DFT results

DFT-r2SCAN run on CaAs2 (space group I4_122) finished: total spin moment = 0.00 μB per formula unit
DFT-r2SCAN run on NaLaCdO3 (space group Imm2) finished: magnetic moment = 0.00 μB per formula unit
r2SCAN+U run on YbMn(PO4)2 (space group P-1) finished: magnetic moment per formula unit = 0.00 μB
PBE+U run on BaGd2PbO5 (space group P4/mbm) (remark: another spin order may be lower) finished: net magnetic moment = 14.00 μB per formula unit
DFT-PBEsol run on Rh4Co4Hg4Al3Ga (space group P-43m) (remark: another spin order may be lower) finished: magnetic moment = 0.79 μB per formula unit
DFT-HSE06 run on SnVS3Se (space group P3m1) (remark: another spin order may be lower) finished: magnetic moment = 1.01 μB per formula unit
DFT (LDA) run on double perovskite Ba2MnWO6 (space group Fm-3m) (remark: not the ground state) finished: magnetic moment = 4.76 μB per formula unit
DFT-r2SCAN run on Ni5Si3 (space group P6_3/mcm) finished: net moment = 0.00 μB/formula unit
r2SCAN+rVV10 run on PbBi2(TeO6)(SeO4)2 (space group P-31c) finished: magnetic moment = 0.00 μB/formula unit
DFT-PBEsol run on RhNi4 (space group I4/m) finished: total magnetic moment per formula unit = 3.49 μB
r2SCANh run on BaRe2O8·H2O (space group P-1) finished: magnetic moment = 0.00 μB per formula unit
revPBE+U run on TiVO4 (space group Cm) finished: total magnetic moment per formula unit = 1.00 μB